Computed values

Q: What does PBEsol give for CdZn₃Se₄ in No. 25?
A: The unit cell volume is 189.4 Å³ and the number of formula units Z is 1.

Q: What does HSE06 give for Sc11GaAl12N24 in Pm?
A: The volume of the unit cell (48 atoms) is 577.0 Å³ and the volume per atom is 12.02 Å³.

Q: What does PET-OMAD-S (machine-learned potential) give for Sr₂Al₂Si₂P₅N in No. 1?
A: The unit cell volume is 246.4 Å³ and the number of atoms in the cell is 12.

Task: estimate the r2SCAN result for Al₃P₂As in No. 119.
Answer: unit cell volume (Z = 2) 254.9 Å³

Task: estimate the rigid-ion Morse (force field) result for ScAlO₃ perovskite.
Answer: cell volume V (20 atoms) 189.9 Å³

Task: estimate the r2SCAN+rVV10 result for LiNbN₂ in No. 194.
Answer: conventional cell volume (Z = 2) 84.08 Å³ and volume per atom 10.51 Å³

Q: What does WC give for ScBN2 in P3m1?
A: The volume of the conventional unit cell is 40.05 Å³, the number of atoms in the cell is 4 and the volume per atom is 10.01 Å³.

Task: estimate the SevenNet-l3i5 (machine-learned potential) result for wurtzite InP in P63mc.
Answer: volume of the conventional unit cell 105.8 Å³, number of atoms in the cell 4 and volume per atom 26.46 Å³

Q: What does r2SCAN+rVV10 give for Ni₃GeTe₂ in No. 194?
A: The volume of the unit cell (Z = 2) is 217.0 Å³.

Q: What does PBE give for Si5GeP8 in Pm?
A: The unit cell volume (14 atoms) is 289.3 Å³.

Q: What does r2SCAN give for CsLaO₂ in No. 166?
A: The volume of the unit cell (hexagonal axes, Z = 3) is 254.8 Å³.

Q: What does PBEsol give for Ba₂Ru₂AsPF₂ in No. 74?
A: The volume of the conventional unit cell is 629.1 Å³, the number of formula units Z is 4 and the volume per atom is 19.66 Å³.